Computed values

Task: estimate the r2SCAN+rVV10 result for Mg₃O₂(TeO₃) (Pmn2₁).
Answer: calculated density 4.16 g cm⁻³, energy relative to the most stable decomposition products 147 meV atom⁻¹ and cohesive energy 4.76 eV/atom

Task: estimate the r²SCAN result for Ba₄Fe₂Se₄I₅ (I4/m).
Answer: calculated density 5.08 g cm⁻³, energy relative to the most stable decomposition products -29 meV atom⁻¹ and cohesive energy 3.95 eV/atom

Q: What does r2SCAN+U give for Ga2GeO5 (P-1)?
A: The calculated density is 5.74 g cm⁻³.
Experiment gives Ga2GeO5 (Pnnm) a density of 4.98 g/cm³.

Task: estimate the r²SCAN result for HfGeVN₄ (P4₁22).
Answer: calculated density 7.73 g cm⁻³, cohesive energy 5.82 eV/atom and electronic DOS g(E_F) 0.048 per eV per atom

Task: estimate the SCAN result for YHf₅Zr₉O₂₉Cl (P1).
Answer: calculated density 6.76 g cm⁻³

Q: What does r²SCAN give for Cu₃ScO₆ (P3̄m1)?
A: The calculated density is 5.05 g cm⁻³, the energy relative to the most stable decomposition products is 109 meV atom⁻¹ and the cohesive energy is 4.60 eV/atom.

Task: estimate the r2SCAN+rVV10 result for Mo₂SnS₆ (P3̄m1).
Answer: calculated density 4.751 g cm⁻³, average nearest-neighbor distance ⟨d_NN⟩ 2.465 Å, lattice parameter a 3.399 Å, length of lattice vector c 17.57 Å and mean bond length between the Mo site and its 6 nearest neighbours 2.446 Å

Task: estimate the r2SCAN+rVV10 result for (ZnO)₀.₆₅₉(Ga₂O₃)₀.₁₃₆(SiO₂)₀.₂₀₅ glass (remark: a learned potential made the glass).
Answer: mass density (ρ) 4.69 g cm⁻³

Q: What does r²SCAN give for Mn₄NiIr (P4/mmm)?
A: The calculated density is 9.67 g cm⁻³, the energy relative to the most stable decomposition products is 58 meV atom⁻¹, the cohesive energy is 4.40 eV/atom and the electronic DOS g(E_F) is 0.42 per eV per atom.

Task: estimate the r2SCAN+rVV10 result for amorphous Ta91W9 oxide (remark: a learned potential made the glass).
Answer: mass density (ρ) 7.255 g cm⁻³, Young's modulus E 87.930 GPa, average cation coordination number 5.643, mean nearest-neighbour bond distance 1.947 Å and formation energy E_f -2.948 eV/atom

Task: estimate the rev-vdW-DF2 result for MoTeSe (P21/c).
Answer: calculated density 7.03 g cm⁻³, energy relative to the most stable decomposition products 30 meV atom⁻¹ and electronic DOS g(E_F) 0.37 per eV per atom

Task: estimate the r2SCAN+U+rVV10 result for GeW2O7 (P21).
Answer: calculated density 8.34 g cm⁻³ and energy relative to the most stable decomposition products 51 meV atom⁻¹

Q: What does r2SCAN+rVV10 give for Ga₂GeSe (I4̄2d)?
A: The calculated density is 5.15 g cm⁻³, the energy relative to the most stable decomposition products is -1 meV atom⁻¹ and the cohesive energy is 3.55 eV/atom.

Q: What does r²SCAN give for Ca₃RhN₃ (P6₃/m)?
A: The calculated density is 3.87 g cm⁻³, the energy relative to the most stable decomposition products is 53 meV atom⁻¹, the cohesive energy is 4.47 eV/atom and the electronic DOS g(E_F) is 0.53 per eV per atom.

Q: What does rev-vdW-DF2 give for Sb3Te2S (P-3m1)?
A: The calculated density is 6.00 g cm⁻³, the energy relative to the most stable decomposition products is 7 meV atom⁻¹ and the electronic DOS g(E_F) is 0.01 per eV per atom.

Q: What does r²SCAN give for Mn₂Ga₂Ge (C2/m)?
A: The calculated density is 6.79 g cm⁻³, the energy relative to the most stable decomposition products is 96 meV atom⁻¹, the cohesive energy is 3.29 eV/atom and the electronic DOS g(E_F) is 0.34 per eV per atom.